DFT results

* PdCuNiSn [Pmn21]: LDA conventional cell volume 109.3 Å³, number of atoms in the cell 8
* Ba2Ni4Sn3Bi [P-4m2]: r²SCAN conventional cell volume 226.1 Å³, number of atoms in the cell 10
* Hf3Ga2Ge2SiTe [I-4m2]: r²SCAN+rVV10 conventional cell volume 662.0 Å³, number of atoms in the cell 36
* TaNO [I41md]: PBEsol conventional cell volume (12 atoms) 156.5 Å³, volume per atom 13.04 Å³
* Zn2GeSiN4 [P21]: PET-OMat-S (machine-learned potential) conventional cell volume 178.2 Å³, number of formula units Z 2
* Si4CN4 [P21]: r²SCAN conventional cell volume 190.6 Å³, number of formula units Z 2, volume per atom 10.59 Å³
* GaHfP2F [Amm2]: r²SCAN+D3(BJ) conventional cell volume 186.6 Å³, number of atoms in the cell 10
* Be4SiGe3P2Sb2As4 [P1]: r²SCAN conventional cell volume 324.7 Å³, number of formula units Z 1, volume per atom 20.29 Å³